Computed values

compound & symmetry & system & functional & result \\
\hline
CdBeS2 & P-4m2 & electrons & HSE06 + spin-orbit coupling & Seebeck coefficient at 900 K and a carrier concentration of 1e+18 cm⁻³ -463 μV/K; Seebeck coefficient at 900 K and a carrier concentration of 1e+19 cm⁻³ -269 μV/K; Seebeck coefficient at 900 K and a carrier concentration of 1e+20 cm⁻³ -107 μV/K \\
BaFPt & No. 166 & holes in the valence band & HSE06 + spin-orbit coupling & Seebeck coefficient at 900 K and a carrier concentration of 1e+18 cm⁻³ 40 μV/K; Seebeck coefficient at 900 K and a carrier concentration of 1e+19 cm⁻³ 515 μV/K; Seebeck coefficient at 900 K and a carrier concentration of 1e+20 cm⁻³ 384 μV/K; Seebeck coefficient at 900 K and a carrier concentration of 1e+21 cm⁻³ 183 μV/K \\
Ba2Ca2Sb2S & I4/mmm & holes & HSE06 + spin-orbit coupling & Seebeck coefficient at 900 K and a carrier concentration of 1e+18 cm⁻³ 526 μV/K; Seebeck coefficient at 900 K and a carrier concentration of 1e+19 cm⁻³ 398 μV/K; Seebeck coefficient at 900 K and a carrier concentration of 1e+20 cm⁻³ 211 μV/K; Seebeck coefficient at 900 K and a carrier concentration of 1e+21 cm⁻³ 68 μV/K \\
AuInS & No. 14 & holes in the valence band & HSE06 + spin-orbit coupling & Seebeck coefficient at 900 K and a carrier concentration of 1e+18 cm⁻³ 696 μV/K; Seebeck coefficient at 900 K and a carrier concentration of 1e+19 cm⁻³ 500 μV/K; Seebeck coefficient at 900 K and a carrier concentration of 1e+20 cm⁻³ 306 μV/K; Seebeck coefficient at 900 K and a carrier concentration of 1e+21 cm⁻³ 131 μV/K \\